Calculated properties

We ran HISS on Pd3Se4 (space group C2/m) and found that its V/N is 20 Å^3/atom. When FeCaPN (space group P4/nmm, #129) is calculated with r2SCAN, the V/N is 13 Å^3/atom. When Sn₂PdMgBa (space group I4̄m2, #119) is calculated with r2SCAN, the V/N is 27 Å^3/atom. When MoTa₂C₂ (space group P4/nmm, #129) is calculated with r2SCAN, the V/N is 12 Å^3/atom.